DFT results

With r2SCAN+rVV10, we obtain for amorphous Si92B8 oxynitride with 60% N (remark: a learned potential made the glass) a c_v (harmonic, 500 K) of 0.976 J/(g K) and a c_v (harmonic, 600 K) of 1.05 J/(g K).
Calculations on amorphous Al63Si32Ti5 oxide with r2SCAN+rVV10 (remark: a learned potential made the glass) yield a c_v (harmonic, 500 K) of 0.986 J/(g K) and a c_v (harmonic, 600 K) of 1.04 J/(g K).
With r2SCAN+rVV10, we obtain for melt-quenched amorphous 33.3Ga₂O₃–40GeO₂–26.7WO₃ (mol%) (remark: a learned potential made the glass) a c_v (harmonic, 100 K) of 0.189 J/(g K), a c_v (harmonic, 150 K) of 0.273 J/(g K), a c_v (harmonic, 200 K) of 0.337 J/(g K), a c_v (harmonic, 250 K) of 0.387 J/(g K), a c_v (harmonic, 300 K) of 0.426 J/(g K) and a c_v (harmonic, 400 K) of 0.479 J/(g K).
With r2SCAN+rVV10, we obtain for melt-quenched amorphous 34.2In₂O₃–29.5ZnO–24.2SnO₂–12.1HfO₂ (mol%) (remark: a learned potential made the glass) a c_v (harmonic, 100 K) of 0.167 J/(g K), a c_v (harmonic, 150 K) of 0.241 J/(g K), a c_v (harmonic, 200 K) of 0.298 J/(g K), a c_v (harmonic, 250 K) of 0.339 J/(g K), a c_v (harmonic, 300 K) of 0.368 J/(g K) and a c_v (harmonic, 400 K) of 0.405 J/(g K).
Calculations on melt-quenched amorphous 91SiO₂–9BaO (mol%) with r2SCAN+rVV10 (remark: a learned potential made the glass) yield a c_v (harmonic, 100 K) of 0.244 J/(g K), a c_v (harmonic, 150 K) of 0.371 J/(g K), a c_v (harmonic, 200 K) of 0.478 J/(g K), a c_v (harmonic, 250 K) of 0.568 J/(g K), a c_v (harmonic, 300 K) of 0.644 J/(g K) and a c_v (harmonic, 400 K) of 0.760 J/(g K).
Calculations on melt-quenched amorphous 43.9Ga₂O₃–41.7SnO₂–14.4HfO₂ (mol%) with r2SCAN+rVV10 (remark: a learned potential made the glass) yield a c_v (harmonic, 500 K) of 0.489 J/(g K) and a c_v (harmonic, 600 K) of 0.506 J/(g K).
Calculations on melt-quenched amorphous 51.3ZnO–25.6GeO₂–20.5WO₃–2.6Al₂O₃ (mol%) with r2SCAN+rVV10 (remark: a learned potential made the glass) yield a c_v (harmonic, 500 K) of 0.507 J/(g K) and a c_v (harmonic, 600 K) of 0.526 J/(g K).
Calculations on amorphous Ti66La34 oxide with r2SCAN+rVV10 (remark: a learned potential made the glass) yield a c_v (harmonic, 100 K) of 0.203 J/(g K), a c_v (harmonic, 150 K) of 0.310 J/(g K), a c_v (harmonic, 200 K) of 0.391 J/(g K), a c_v (harmonic, 250 K) of 0.451 J/(g K), a c_v (harmonic, 300 K) of 0.495 J/(g K) and a c_v (harmonic, 400 K) of 0.551 J/(g K).
With r2SCAN+rVV10, we obtain for melt-quenched amorphous 46HfO₂–29ZrO₂–25BaO (mol%) (remark: a learned potential made the glass) a c_v (harmonic, 100 K) of 0.145 J/(g K), a c_v (harmonic, 150 K) of 0.207 J/(g K), a c_v (harmonic, 200 K) of 0.255 J/(g K), a c_v (harmonic, 250 K) of 0.290 J/(g K), a c_v (harmonic, 300 K) of 0.315 J/(g K) and a c_v (harmonic, 400 K) of 0.346 J/(g K).
Calculations on melt-quenched amorphous In₅Se₉₅ with r2SCAN+rVV10 (remark: a learned potential made the glass) yield a c_v (harmonic, 100 K) of 0.227 J/(g K), a c_v (harmonic, 150 K) of 0.264 J/(g K), a c_v (harmonic, 200 K) of 0.281 J/(g K), a c_v (harmonic, 250 K) of 0.290 J/(g K), a c_v (harmonic, 300 K) of 0.296 J/(g K) and a c_v (harmonic, 400 K) of 0.301 J/(g K).
With r2SCAN+rVV10, we obtain for melt-quenched amorphous Si₆₀C₄₀ (density 2.644 g/cm³) (remark: a learned potential made the glass) a c_v (harmonic, 500 K) of 0.964 J/(g K) and a c_v (harmonic, 600 K) of 1.01 J/(g K).
Calculations on amorphous Al65Ti19Hf16 oxide with r2SCAN+rVV10 (remark: a learned potential made the glass) yield a c_v (harmonic, 100 K) of 0.172 J/(g K), a c_v (harmonic, 150 K) of 0.294 J/(g K), a c_v (harmonic, 200 K) of 0.399 J/(g K), a c_v (harmonic, 250 K) of 0.484 J/(g K), a c_v (harmonic, 300 K) of 0.549 J/(g K) and a c_v (harmonic, 400 K) of 0.638 J/(g K).
Calculations on melt-quenched amorphous Ge₃₁Te₃₇Se₃₂ with r2SCAN+rVV10 (remark: a learned potential made the glass) yield a c_v (harmonic, 100 K) of 0.193 J/(g K), a c_v (harmonic, 150 K) of 0.224 J/(g K), a c_v (harmonic, 200 K) of 0.239 J/(g K), a c_v (harmonic, 250 K) of 0.247 J/(g K), a c_v (harmonic, 300 K) of 0.251 J/(g K) and a c_v (harmonic, 400 K) of 0.256 J/(g K).
Calculations on amorphous Hf52Zr24Ta15Al9 oxide with r2SCAN+rVV10 (remark: a learned potential made the glass) yield a c_v (harmonic, 500 K) of 0.380 J/(g K) and a c_v (harmonic, 600 K) of 0.393 J/(g K).
Calculations on amorphous Ti62Nb24La14 oxide with r2SCAN+rVV10 (remark: a learned potential made the glass) yield a c_v (harmonic, 100 K) of 0.209 J/(g K), a c_v (harmonic, 150 K) of 0.327 J/(g K), a c_v (harmonic, 200 K) of 0.419 J/(g K), a c_v (harmonic, 250 K) of 0.489 J/(g K), a c_v (harmonic, 300 K) of 0.540 J/(g K) and a c_v (harmonic, 400 K) of 0.607 J/(g K).
With r2SCAN+rVV10, we obtain for melt-quenched amorphous 55Ta₂O₅–45HfO₂ (mol%) (remark: a learned potential made the glass) a c_v (harmonic, 500 K) of 0.338 J/(g K) and a c_v (harmonic, 600 K) of 0.351 J/(g K).
With r2SCAN+rVV10, we obtain for melt-quenched amorphous B₀.₅₈Ca₀.₃₇Al₀.₀₅O₀.₆₀₄N₀.₄₇₄ (remark: a learned potential made the glass) a c_v (harmonic, 500 K) of 1.04 J/(g K) and a c_v (harmonic, 600 K) of 1.10 J/(g K).
Calculations on melt-quenched amorphous Ge₃₁Te₅₆Se₁₃ with r2SCAN+rVV10 (remark: a learned potential made the glass) yield a c_v (harmonic, 500 K) of 0.236 J/(g K) and a c_v (harmonic, 600 K) of 0.237 J/(g K).
With r2SCAN+rVV10, we obtain for melt-quenched amorphous 53.8SnO₂–18.6Ga₂O₃–9.6In₂O₃–17.9ZnO (mol%) (remark: a learned potential made the glass) a c_v (harmonic, 100 K) of 0.173 J/(g K), a c_v (harmonic, 150 K) of 0.257 J/(g K), a c_v (harmonic, 200 K) of 0.323 J/(g K), a c_v (harmonic, 250 K) of 0.372 J/(g K), a c_v (harmonic, 300 K) of 0.408 J/(g K) and a c_v (harmonic, 400 K) of 0.454 J/(g K).
With r2SCAN+rVV10, we obtain for amorphous Hf79Ti12Zr9 oxide (remark: a learned potential made the glass) a c_v (harmonic, 100 K) of 0.124 J/(g K), a c_v (harmonic, 150 K) of 0.187 J/(g K), a c_v (harmonic, 200 K) of 0.237 J/(g K), a c_v (harmonic, 250 K) of 0.275 J/(g K), a c_v (harmonic, 300 K) of 0.302 J/(g K) and a c_v (harmonic, 400 K) of 0.337 J/(g K).
With r2SCAN+rVV10, we obtain for melt-quenched amorphous Ge₃₁Sb₃₁Se₃₈ (remark: a learned potential made the glass) a c_v (harmonic, 100 K) of 0.202 J/(g K), a c_v (harmonic, 150 K) of 0.236 J/(g K), a c_v (harmonic, 200 K) of 0.252 J/(g K), a c_v (harmonic, 250 K) of 0.260 J/(g K), a c_v (harmonic, 300 K) of 0.265 J/(g K) and a c_v (harmonic, 400 K) of 0.270 J/(g K).
Calculations on amorphous Sb25Ag7Se68 with r2SCAN+rVV10 (remark: a learned potential made the glass) yield a c_v (harmonic, 100 K) of 0.210 J/(g K), a c_v (harmonic, 150 K) of 0.239 J/(g K), a c_v (harmonic, 200 K) of 0.252 J/(g K), a c_v (harmonic, 250 K) of 0.259 J/(g K), a c_v (harmonic, 300 K) of 0.263 J/(g K) and a c_v (harmonic, 400 K) of 0.267 J/(g K).
Calculations on a-Co₅₄Fe₃₁Hf₁₅ with r²SCAN (remark: a learned potential made the glass; some cells are partly ordered) yield a c_v (harmonic, 100 K) of 0.192 J/(g K), a c_v (harmonic, 150 K) of 0.252 J/(g K), a c_v (harmonic, 200 K) of 0.281 J/(g K), a c_v (harmonic, 250 K) of 0.296 J/(g K), a c_v (harmonic, 300 K) of 0.306 J/(g K) and a c_v (harmonic, 400 K) of 0.315 J/(g K).
Calculations on a-Fe₇₀B₂₅Ni₅ with r²SCAN (remark: a learned potential made the glass) yield a c_v (harmonic, 100 K) of 0.230 J/(g K), a c_v (harmonic, 150 K) of 0.334 J/(g K), a c_v (harmonic, 200 K) of 0.399 J/(g K), a c_v (harmonic, 250 K) of 0.442 J/(g K), a c_v (harmonic, 300 K) of 0.470 J/(g K) and a c_v (harmonic, 400 K) of 0.503 J/(g K).
Calculations on melt-quenched amorphous Al₀.₇₄Y₀.₁₆B₀.₁O₀.₆₁₄N₀.₅₉ with r2SCAN+rVV10 (remark: a learned potential made the glass) yield a c_v (harmonic, 100 K) of 0.202 J/(g K), a c_v (harmonic, 150 K) of 0.346 J/(g K), a c_v (harmonic, 200 K) of 0.474 J/(g K), a c_v (harmonic, 250 K) of 0.580 J/(g K), a c_v (harmonic, 300 K) of 0.663 J/(g K) and a c_v (harmonic, 400 K) of 0.780 J/(g K).
With r2SCAN+rVV10, we obtain for melt-quenched amorphous Hf₀.₈₂Zr₀.₁La₀.₀₈O₀.₉₄N₀.₆₈ (remark: a learned potential made the glass) a c_v (harmonic, 100 K) of 0.116 J/(g K), a c_v (harmonic, 150 K) of 0.167 J/(g K), a c_v (harmonic, 200 K) of 0.208 J/(g K), a c_v (harmonic, 250 K) of 0.239 J/(g K), a c_v (harmonic, 300 K) of 0.261 J/(g K) and a c_v (harmonic, 400 K) of 0.290 J/(g K).
Calculations on melt-quenched amorphous Sb₃₅Ge₁₇Se₄₈ with r2SCAN+rVV10 (remark: a learned potential made the glass) yield a c_v (harmonic, 100 K) of 0.200 J/(g K), a c_v (harmonic, 150 K) of 0.232 J/(g K), a c_v (harmonic, 200 K) of 0.246 J/(g K), a c_v (harmonic, 250 K) of 0.254 J/(g K), a c_v (harmonic, 300 K) of 0.258 J/(g K) and a c_v (harmonic, 400 K) of 0.262 J/(g K).
Calculations on melt-quenched amorphous 67.5SiO₂–25.2Al₂O₃–7.3P₂O₅ (mol%) with r2SCAN+rVV10 (remark: a learned potential made the glass) yield a c_v (harmonic, 500 K) of 0.981 J/(g K) and a c_v (harmonic, 600 K) of 1.04 J/(g K).
With r2SCAN+rVV10, we obtain for melt-quenched amorphous 55In₂O₃–45SnO₂ (mol%) (remark: a learned potential made the glass) a c_v (harmonic, 100 K) of 0.160 J/(g K), a c_v (harmonic, 150 K) of 0.235 J/(g K), a c_v (harmonic, 200 K) of 0.292 J/(g K), a c_v (harmonic, 250 K) of 0.333 J/(g K), a c_v (harmonic, 300 K) of 0.363 J/(g K) and a c_v (harmonic, 400 K) of 0.400 J/(g K).
Calculations on melt-quenched amorphous Ge₁₆Se₇₅S₉ with r2SCAN+rVV10 (remark: a learned potential made the glass) yield a c_v (harmonic, 500 K) of 0.330 J/(g K) and a c_v (harmonic, 600 K) of 0.333 J/(g K).
Calculations on melt-quenched amorphous Ge₃₅Te₅₀Se₁₅ with r2SCAN+rVV10 (remark: a learned potential made the glass) yield a c_v (harmonic, 100 K) of 0.188 J/(g K), a c_v (harmonic, 150 K) of 0.215 J/(g K), a c_v (harmonic, 200 K) of 0.228 J/(g K), a c_v (harmonic, 250 K) of 0.234 J/(g K), a c_v (harmonic, 300 K) of 0.238 J/(g K) and a c_v (harmonic, 400 K) of 0.242 J/(g K).
With r2SCAN+rVV10, we obtain for melt-quenched amorphous Si₀.₅₆La₀.₃₆Al₀.₀₈O₁.₄₀₇N₀.₂₄₈ (remark: a learned potential made the glass) a c_v (harmonic, 100 K) of 0.194 J/(g K), a c_v (harmonic, 150 K) of 0.288 J/(g K), a c_v (harmonic, 200 K) of 0.362 J/(g K), a c_v (harmonic, 250 K) of 0.423 J/(g K), a c_v (harmonic, 300 K) of 0.472 J/(g K) and a c_v (harmonic, 400 K) of 0.542 J/(g K).